r2SCAN+rVV10 predicts that monoclinic potassium telluride KTe3 (space group C2/m, No. 12) has a net magnetic moment of 0.00 μB per formula unit.

r2SCAN predicts that orthorhombic Cu2O(SeO4) (space group Fddd, No. 70) has a net magnetic moment of 0.00 μB per formula unit.

r2SCAN+U gives Pb2MnWO6 (space group Pnma) a net magnetic moment of 0.00 μB per formula unit.

r2SCAN gives CaEr2O4 (space group Fd-3m) (remark: 4f moments left out) a net magnetic moment of 0.00 μB per formula unit.